Computed values

When VCrNiIr (space group Pmmm, No. 47) is calculated with DFT-r2SCAN, the magnetic moment per formula unit is 1.4 μB.
When VPdTe<sub>4</sub> (space group Cm, No. 8) is calculated with HSE06+D3(BJ) (remark: other calculations of this phase find no net moment), the magnetic moment per formula unit is 1.08 μB.
We ran DFT-r2SCAN on KCuO<sub>3</sub> (space group Pm-3m, No. 221) and found that its magnetic moment per formula unit is 2.07 μB.
We ran r2SCAN+rVV10 on Mg2CdSe3 (space group C2/c) and found that its magnetic moment per formula unit is 0.00 μB.
We ran DFT-r2SCAN on Mn3FeBeB3 (space group Pm) and found that its magnetic moment per formula unit is 8.33 μB.
When Te<sub>3</sub>S<sub>2</sub>O<sub>15</sub> (space group C2/c, No. 15) is calculated with r2SCAN+D4, the magnetic moment per formula unit is 0.00 μB.
We ran optB88-vdW on Mn<sub>3</sub>Co<sub>3</sub>Ni<sub>2</sub>N<sub>2</sub> (space group P-4m2, No. 115) (remark: another spin order may be lower) and found that its magnetic moment per formula unit is 9.80 μB.
We ran DFT-PBE on OsIr<sub>3</sub>Be<sub>4</sub> (space group Cmmm, No. 65) and found that its magnetic moment per formula unit is 0.00 μB.
We ran r2SCAN+U on NaFe<sub>2</sub>F<sub>7</sub> (space group C2/c, No. 15) and found that its magnetic moment per formula unit is 0.00 μB.
When Mg3Rh3PtBi (space group R-3m) is calculated with DFT-r2SCAN, the magnetic moment per formula unit is 0.00 μB.
We ran DFT-r2SCAN on Mg<sub>2</sub>PdP (space group Fm-3m, No. 225) and found that its magnetic moment per formula unit is 0.00 μB.
We ran DFT (LDA) on W<sub>3</sub>Fe (space group R-3m, No. 166) and found that its magnetic moment per formula unit is 0.00 μB.
We ran DFT-HSE06 on Sc<sub>2</sub>Ti<sub>2</sub>O<sub>7</sub> (space group Fd-3m, No. 227) and found that its magnetic moment per formula unit is 0.00 μB.
We ran r2SCAN+U on TlMgUBr<sub>6</sub> (space group P-31c, No. 163) and found that its magnetic moment per formula unit is 3.00 μB.
When SrMn<sub>2</sub>As<sub>2</sub> (space group I4/mmm, No. 139) is calculated with DFT-r2SCAN, the magnetic moment per formula unit is 0.00 μB.
We ran DFT-r2SCAN on Ba<sub>2</sub>SrRe<sub>2</sub>O<sub>8</sub> (space group R-3m, No. 166) (remark: not the ground state) and found that its magnetic moment per formula unit is 4.00 μB.